DFT results

At the DFT-r2SCAN level, Ta2Ru3Al (P4/mmm) shows a N(EF) with SOC of 0.57 per eV per atom and a SOC-corrected cohesive energy of 6.77 eV per atom.

According to DFT-r2SCAN, ScMgNiZn (F-43m) has a spectral reflectance R(λ) at 450 nm of 42 %, a spectral reflectance R(λ) at 550 nm of 42 %, a spectral reflectance R(λ) at 633 nm of 56 % and a spectral reflectance R(λ) at 650 nm of 57 %.

According to DFT-r2SCAN, Pd2Ag5Au2 (P-1) has a volume of 16.7 Å^3/atom.

At the DFT-r2SCAN level, SrMg12 (I4/mmm) shows a modulus of rigidity of 24.8 GPa, a Young's modulus of 60.4 GPa, a Poisson's ratio σ of 0.22, a D_calc of 1.95 g/cm^3, a bulk modulus under hydrostatic loading of 35.6 GPa and an A^U of 0.18.

At the r2SCAN+rVV10 level, amorphous Ge19Ga11Te58Se12 (remark: a learned potential made the glass) shows a material density of 5.263 g/cm^3, a Young's modulus of 22.137 GPa, a mean coordination of 2.770, a bond length (mean) of 2.630 angstrom and an energy of formation ΔEf of -0.085 eV per atom.

According to DFT-PBEsol, YAgS2 (P2_12_12_1) has a static dielectric constant of 17.0.

According to DFT-r2SCAN, Sr8RhAgAu2 (P2/m) has a bulk elastic modulus of 22 GPa.

According to r2SCAN+rVV10, Fr2KHoCl6 (Fm-3m) (remark: 4f levels left out) has a distance to the convex hull of 0.0 meV per atom, a D_calc of 4.22 g/cm^3 and an energy of formation including the spin-orbit interaction of -2.528 eV per atom.